Within r2SCAN+U, cubic NbU3K4O12 [#229] is found to have an average Bader charge of K of 0.85 e, an average Bader charge of U of 2.84 e, an average Bader charge of Nb of 2.88 e and an average Bader charge of O of -1.23 e.
Within r2SCAN, rhombohedral Nd5Ce3N8 [#166] is found to have an average Bader charge of Ce of 1.85 e, an average Bader charge of Nd of 1.78 e and an average Bader charge of N of -1.80 e.
Within r2SCAN, monoclinic VAc2N3 [#15] is found to have an average Bader charge of Ac of 1.80 e, an average Bader charge of V of 1.62 e and an average Bader charge of N of -1.74 e.
Within r2SCAN, rhombohedral Al2GaPd4Y [#166] is found to have an average Bader charge of Y of 1.80 e, an average Bader charge of Pd of -1.42 e, an average Bader charge of Ga of 0.60 e and an average Bader charge of Al of 1.64 e.
Within r2SCAN+rVV10, triclinic C22H34Co2N2O20 [#2] is found to have an average Bader charge of N of -1.14 e, an average Bader charge of H of 0.40 e, an average Bader charge of Co of 1.43 e, an average Bader charge of C of 0.51 e and an average Bader charge of O of -1.27 e.
Within r2SCAN, ScVCo2Sb2 [Pmn21] is found to have an average Bader charge of Sc of 1.51 e, an average Bader charge of V of 1.08 e, an average Bader charge of Co of -0.83 e and an average Bader charge of Sb of -0.47 e.
Within r2SCAN, tetragonal Ir9W2V [#123] is found to have an average Bader charge of V of 1.38 e, an average Bader charge of W of 1.36 e and an average Bader charge of Ir of -0.45 e.
monoclinic ThCeCa2N4 [#10] was studied in r2SCAN, where its average Bader charge of Ca equals 1.47 e, its average Bader charge of Ce equals 1.98 e, its average Bader charge of Th equals 2.32 e and its average Bader charge of N equals -1.81 e.
Within r2SCAN, Ba4Pt3Ge [Pmm2] is found to have an average Bader charge of Ba of 1.21 e, an average Bader charge of Pt of -1.34 e and an average Bader charge of Ge of -0.81 e.
BiAlTe3 [P21/m] was studied in r2SCAN+rVV10, where its average Bader charge of Bi equals 0.81 e, its average Bader charge of Al equals 1.97 e and its average Bader charge of Te equals -0.93 e.
orthorhombic iron tungstate [#60] was studied in r2SCAN+U, where its average Bader charge of Fe equals 1.55 e, its average Bader charge of W equals 3.17 e and its average Bader charge of O equals -1.18 e.
Sc5TiCu4 [P4/mmm] was studied in r2SCAN, where its average Bader charge of Sc equals 1.39 e, its average Bader charge of Ti equals -0.83 e and its average Bader charge of Cu equals -1.54 e.
monoclinic URb3I2Cl6 [#12] was studied in r2SCAN+U, where its average Bader charge of Rb equals 0.87 e, its average Bader charge of U equals 2.53 e, its average Bader charge of I equals -0.78 e and its average Bader charge of Cl equals -0.60 e.
Within r2SCAN, hexagonal SnAlCu6 [#187] is found to have an average Bader charge of Cu of -0.27 e, an average Bader charge of Al of 1.32 e and an average Bader charge of Sn of 0.30 e.
Within r2SCAN+rVV10, orthorhombic La6SbP4 [#63] is found to have an average Bader charge of La of 1.51 e, an average Bader charge of Sb of -1.75 e and an average Bader charge of P of -1.81 e.
Within r2SCAN, Yb2OsB6 [Pbam] is found to have an average Bader charge of Yb of 1.56 e, an average Bader charge of Os of -0.09 e and an average Bader charge of B of -0.50 e.
monoclinic ZnCa2Ge2 [#12] was studied in r2SCAN, where its average Bader charge of Ca equals 1.35 e, its average Bader charge of Zn equals -0.13 e and its average Bader charge of Ge equals -1.29 e.
orthorhombic Zn3Ag [#63] was studied in r2SCAN, where its average Bader charge of Ag equals -0.32 e and its average Bader charge of Zn equals 0.11 e.
Within r2SCAN+rVV10, orthorhombic Y3P [#62] is found to have an average Bader charge of Y of 0.74 e and an average Bader charge of P of -2.21 e.
Within r2SCAN+U, triclinic MoCr2SiO6 [#1] is found to have an average Bader charge of Cr of 1.67 e, an average Bader charge of Mo of 1.92 e, an average Bader charge of Si of 3.31 e and an average Bader charge of O of -1.43 e.
orthorhombic CsAsSe2 [#61] was studied in r2SCAN+rVV10, where its average Bader charge of Cs equals 0.80 e, its average Bader charge of As equals 0.46 e and its average Bader charge of Se equals -0.63 e.
monoclinic Cu3Te4 [#12] was studied in r2SCAN, where its average Bader charge of Cu equals 0.23 e and its average Bader charge of Te equals -0.17 e.
hexagonal CaTlP3O9 [#188] was studied in r2SCAN, where its average Bader charge of Tl equals 0.87 e, its average Bader charge of Ca equals 1.69 e, its average Bader charge of P equals 3.88 e and its average Bader charge of O equals -1.58 e.
Within r2SCAN, cubic Co6Nb3Si2 [#229] is found to have an average Bader charge of Nb of 1.02 e, an average Bader charge of Co of -0.46 e and an average Bader charge of Si of -0.16 e.
Sr3Pd2In9 [Immm] was studied in r2SCAN, where its average Bader charge of Sr equals 1.35 e, its average Bader charge of Pd equals -0.80 e and its average Bader charge of In equals -0.27 e.
Within r2SCAN+U, monoclinic NpLi2Na2O4 [#12] is found to have an average Bader charge of Na of 0.87 e, an average Bader charge of Li of 0.88 e, an average Bader charge of Np of 2.36 e and an average Bader charge of O of -1.46 e.
rhombohedral GaPt2Ba [#166] was studied in r2SCAN, where its average Bader charge of Ba equals 1.32 e, its average Bader charge of Pt equals -0.94 e and its average Bader charge of Ga equals 0.56 e.
KAuTe [Pmma] was studied in r2SCAN+rVV10, where its average Bader charge of K equals 0.81 e, its average Bader charge of Au equals -0.34 e and its average Bader charge of Te equals -0.47 e.
Within r2SCAN, tetragonal SnRhSbO6 [#102] is found to have an average Bader charge of Rh of 1.48 e, an average Bader charge of Sn of 2.62 e, an average Bader charge of Sb of 3.07 e and an average Bader charge of O of -1.20 e.
monoclinic Lu(CH3ON)2(HCO2)3 [#5] was studied in r2SCAN, where its average Bader charge of N equals -1.33 e, its average Bader charge of H equals 0.26 e, its average Bader charge of Lu equals 2.34 e, its average Bader charge of C equals 1.66 e and its average Bader charge of O equals -1.29 e.
monoclinic AcLaNa2Te4 [#10] was studied in r2SCAN+rVV10, where its average Bader charge of Na equals 0.86 e, its average Bader charge of La equals 1.76 e, its average Bader charge of Ac equals 1.90 e and its average Bader charge of Te equals -1.35 e.
Within r2SCAN, HfPt5Sb [P4/mmm] is found to have an average Bader charge of Hf of 2.03 e, an average Bader charge of Pt of -0.58 e and an average Bader charge of Sb of 0.85 e.